Computed values

1. RaPuF6 (radium plutonium fluoride) in R-3m: r²SCAN+U magnetic moment 4.0 μB/formula unit
2. Sc-Mg-In compound ScMgIn in P63/mmc: r2SCAN meta-GGA magnetic moment 0.00 μB/formula unit
3. RbCrF3 (rubidium chromium fluoride) in P3121: r²SCAN+U magnetic moment 4.0 μB/formula unit
4. Ga2SnTe in I-42d: HSE06 hybrid DFT magnetic moment 0.00 μB/formula unit
5. Zr-Co-Ni compound Zr2CoNi in Amm2: r2SCAN meta-GGA magnetic moment 0.00 μB/formula unit
6. NiB32As32 in P-43m: r2SCAN meta-GGA magnetic moment 0.00 μB/formula unit
7. Co-Ru-Ni-Cu compound Co2Ru4Ni6Cu3 in C2/m: HSE12 (remark: another spin order may be lower) magnetic moment 13.73 μB/formula unit
8. Mg2MoSe3 (magnesium molybdenum selenide) in P4/nmm: r²SCAN+rVV10 (remark: the magnetic order is undecided) magnetic moment 0.20 μB/formula unit
9. rocksalt barium sulfide in Fm-3m: r2SCAN meta-GGA magnetic moment 0.00 μB/formula unit
10. NiAs-type magnesium oxide in P63/mmc: r²SCAN+U magnetic moment 0.00 μB/formula unit
11. YAl2Si2 (yttrium aluminum silicide) in P4/mmm: r2SCAN meta-GGA magnetic moment 0.00 μB/formula unit
12. Pt2Ga2Al in P-4c2: r²SCAN+rVV10 magnetic moment 0.00 μB/formula unit
13. MgNi2F6 (magnesium nickel fluoride) in P-31m: r²SCAN+U+rVV10 (remark: the magnetic order is undecided) magnetic moment 0.00 μB/formula unit
14. Fe5(BO3)4 in P-1: r²SCAN+U magnetic moment 0.00 μB/formula unit
15. La2Rh2PbSn3 in Amm2: r2SCAN meta-GGA magnetic moment 0.00 μB/formula unit
16. Ti-Pd compound Ti5Pd in Cmmm: r²SCAN+rVV10 magnetic moment 0.00 μB/formula unit
17. Rh7Co in Fm-3m: optB86b-vdW (remark: not the ground state) magnetic moment 3.11 μB/formula unit
18. SrIF in P4/nmm: r2SCAN meta-GGA magnetic moment 0.00 μB/formula unit
19. W-Mo-Co compound WMoCo6 in P-6m2: WC (remark: other calculations of this phase find no net moment) magnetic moment 1.56 μB/formula unit
20. KCdCrBr6 (potassium cadmium chromium bromide) in P312: DFT-LDA (remark: another spin order may be lower) magnetic moment 3.00 μB/formula unit
21. Ti15SnS32 (titanium tin sulfide) in R-3m: r²SCANh magnetic moment 0.00 μB/formula unit
22. barium manganate(V) (Ba3Mn2O8) in R-3m: HSE06 hybrid DFT magnetic moment 0.00 μB/formula unit
23. K12SiTe3F10 in R-3m: HSE06 hybrid DFT magnetic moment 0.00 μB/formula unit
24. La5YN4 (lanthanum yttrium nitride) in C2/m: r2SCAN meta-GGA magnetic moment 0.24 μB/formula unit